First-principles data

VSr2S4 (space group P21/m, no. 11) by HSE06 -> largest sphere-integrated V moment magnitude 0.88 μ_B
NiAgNa2Br6 (space group P1, no. 1) by HSE06 -> largest sphere-integrated Ni moment magnitude 1.60 μ_B, largest sphere-integrated Ag moment magnitude 0.27 μ_B
TlSn2VBr8 (space group P-1) by HSE06 -> largest sphere-integrated V moment magnitude 1.83 μ_B
FeTlBr4 (space group I41/amd, no. 141) by HSE06 -> largest sphere-integrated Fe moment magnitude 3.92 μ_B, largest sphere-integrated Br moment magnitude 0.13 μ_B
InMnNa2Cl6 (space group R3, no. 146) by HSE06 -> largest sphere-integrated Mn moment magnitude 4.44 μ_B, largest sphere-integrated In moment magnitude 0.31 μ_B
FePO4·H2O (space group C2/c, no. 15) by HSE06 -> largest sphere-integrated Fe moment magnitude 4.03 μ_B
Na4Fe2O5 (space group P21/c) by HSE06 -> largest sphere-integrated Fe moment magnitude 3.69 μ_B, largest sphere-integrated O moment magnitude 0.23 μ_B
Ni5SiSe2 (space group I4/mmm, no. 139) by HSE06 -> largest sphere-integrated Ni moment magnitude 0.55 μ_B